Q: What does r2SCAN give for Cu$_{2}$SnS$_{4}$ in I$\bar{4}$ (remark: the magnetic order is undecided)?
A: The magnetic moment per formula unit is 0.78 μB.